VPt (P4/mmm, no. 123)
functional: PBEsol+DMFT
Sommerfeld parameter γ: 4.666 mJ/(mol K²)

Fe₂AgAl₃(110) surface (P4/mmm, no. 123), 8.1 Å film
functional: PBEsol+DMFT
Sommerfeld parameter γ: 55.698 mJ/(mol K²)

CaF2-type CoSi₂, +6.75% shear strain between [110] and [001]
functional: PBEsol+DMFT
Sommerfeld parameter γ: 2.703 mJ/(mol K²)
experiment: unstrained CoSi2 (Fm-3m): Sommerfeld coefficient 3.69 mJ/(mol K²) (low-temperature specific heat)

NbVN2 (P-6)
functional: PBEsol+DMFT
Sommerfeld parameter γ: 0.684 mJ/(mol K²)

B2 CoAl (Pm3̄m, no. 221), +3% shear strain between [001] and [110]
functional: PBEsol+DMFT
Sommerfeld parameter γ: 2.140 mJ/(mol K²)

Ti2VSi2 (P4/mbm), (100) surface, 6.4 Å film
functional: PBEsol+DMFT
Sommerfeld parameter γ: 25.110 mJ/(mol K²)

Y₄RuIr₂(0001) surface (R3̄m, no. 166), 15.5 Å film
functional: PBEsol+DMFT
Sommerfeld parameter γ: 10.801 mJ/(mol K²)

Sc₃Hf₃MnTeSe (P6̄, no. 174)
functional: PBEsol+DMFT
Sommerfeld parameter γ: 32.103 mJ/(mol K²)

CoPt(101̄0) surface (P3̄m1, no. 164), 4.6 Å film
functional: PBEsol+DMFT
remark: doubtful: the cells may differ in a second way, such as a distortion that only some of them made, so their differences needn't come from the stated change
Sommerfeld parameter γ: 44.86 mJ/(mol K²)

MoVPt₂Se₈ (P2, no. 3), sheet, 2 layers
functional: PBEsol+DMFT
Sommerfeld parameter γ: 26.66 mJ/(mol K²)

TiPd₂Sn, (100) film, about 8 Å thick ({110} on the underlying tetragonal axes)
functional: PBEsol+DMFT
Sommerfeld parameter γ: 19.592 mJ/(mol K²)

NbO₂ (Pa3̄, no. 205)
functional: PBEsol+DMFT
Sommerfeld parameter γ: 9.765 mJ/(mol K²)